First-principles data

r2SCAN+rVV10 gives C10H12N4O2SZn in P-1, triclinic an E_above_hull of 199 meV per atom, a cohesive energy per atom of 4.72 eV/atom and a ρ of 1.84 g/cc.
r2SCAN+U+rVV10 gives Na2BaMnI6 in R3, rhombohedral an E_above_hull of 75 meV per atom, a ρ of 4.24 g/cc and a DFT+SOC formation energy of -1.380 eV/atom.
r2SCAN+rVV10 gives C8H16CuN8Ni in P-1 an E_above_hull of 163 meV per atom, a cohesive energy per atom of 4.38 eV/atom and a ρ of 1.83 g/cc.
r2SCAN meta-GGA predicts that Fr3La(AsO4)2 in P-3m1 has an E_above_hull of 0.0 meV per atom, a ρ of 6.15 g/cc and a DFT+SOC formation energy of -2.155 eV/atom.
r2SCAN meta-GGA predicts that Ba2TbNbO6 in I4/m, tetragonal (remark: 4f levels left out) has an E_above_hull of 0.0 meV per atom and a ρ of 6.80 g/cc.
r2SCAN+U predicts that Co7(HPO4)4(PO4)2 in P-1, triclinic has an E_above_hull of 0.0 meV per atom and a ρ of 3.88 g/cc.
r2SCAN meta-GGA gives K4ZnF6 in R-3c, rhombohedral an E_above_hull of 10 meV per atom, a cohesive energy per atom of 3.81 eV/atom and a ρ of 3.08 g/cc.
r2SCAN+U predicts that Na3VSi4O11·H2O in P-1 has an E_above_hull of 4 meV per atom and a ρ of 2.72 g/cc.
r2SCAN+U+rVV10 gives Rb2VCl6 in Immm, orthorhombic an E_above_hull of 0.0 meV per atom and a ρ of 3.07 g/cc.
r2SCAN+rVV10 gives Fr3H2I in P-3m1, trigonal an E_above_hull of 44 meV per atom, a ρ of 5.41 g/cc and a DFT+SOC formation energy of -0.688 eV/atom.
r2SCAN meta-GGA gives PbVOF5 in Pbcm, orthorhombic an E_above_hull of 0.0 meV per atom, a cohesive energy per atom of 4.64 eV/atom, a ρ of 5.50 g/cc and a DFT+SOC formation energy of -2.752 eV/atom.
r2SCAN+rVV10 predicts that In5SnSb3Te in P1 has an E_above_hull of 10 meV per atom, a cohesive energy per atom of 2.96 eV/atom, a ρ of 5.60 g/cc and a DFT+SOC formation energy of -0.199 eV/atom.
r2SCAN+rVV10 gives Li2Pb3Cl8 in C2/m, monoclinic an E_above_hull of 86 meV per atom, a cohesive energy per atom of 3.35 eV/atom, a ρ of 4.23 g/cc and a DFT+SOC formation energy of -1.509 eV/atom.
r2SCAN meta-GGA predicts that Sr2ZnSnS5 in Cmc2_1, orthorhombic has an E_above_hull of 44 meV per atom, a cohesive energy per atom of 4.02 eV/atom, a ρ of 4.11 g/cc and a DFT+SOC formation energy of -1.452 eV/atom.
r2SCAN+rVV10 gives C8H16N4O2 in P21/c an E_above_hull of 266 meV per atom, a cohesive energy per atom of 4.28 eV/atom and a ρ of 1.52 g/cc.
r2SCAN+U predicts that LaMo2F11 in Ibam, orthorhombic has an E_above_hull of 8 meV per atom and a ρ of 4.26 g/cc.
r2SCAN meta-GGA gives Rb4CaCd3F12 in Im-3m, cubic an E_above_hull of 0.0 meV per atom, a cohesive energy per atom of 3.91 eV/atom and a ρ of 4.54 g/cc.
r2SCAN+rVV10 gives K3Nd3P4S16 in C2/c (remark: 4f levels left out) an E_above_hull of 0.0 meV per atom and a ρ of 2.85 g/cc.
r2SCAN meta-GGA predicts that Pb2BrF3 in C2/m, monoclinic has an E_above_hull of 16 meV per atom, a cohesive energy per atom of 3.80 eV/atom, a ρ of 7.44 g/cc and a DFT+SOC formation energy of -2.078 eV/atom.
r2SCAN meta-GGA gives PbHgF4 in I4/mcm an E_above_hull of 2 meV per atom, a cohesive energy per atom of 3.22 eV/atom, a ρ of 8.44 g/cc and a DFT+SOC formation energy of -2.014 eV/atom.
r2SCAN+U gives Fr3NpF6 in C2/m an E_above_hull of 11 meV per atom and a ρ of 6.35 g/cc.
r2SCAN+rVV10 gives Sr3ScAs3 in Pnma an E_above_hull of 0.0 meV per atom, a cohesive energy per atom of 4.19 eV/atom and a ρ of 4.29 g/cc.
r2SCAN+rVV10 gives Y2SiAt2 in R-3m, rhombohedral an E_above_hull of 0.0 meV per atom, a ρ of 6.17 g/cc, a DFT+SOC formation energy of -1.106 eV/atom and a density of states at the Fermi level with spin-orbit coupling of 0.06 per eV per atom.
r2SCAN+U gives Cu2Co(AsO4)2 in P-1 an E_above_hull of 30 meV per atom and a ρ of 5.00 g/cc.